Simulation summary

compound	space group	functional	E_f [eV atom⁻¹]
Ti4SnC2Se	P-6m2	PBEsol	-1.01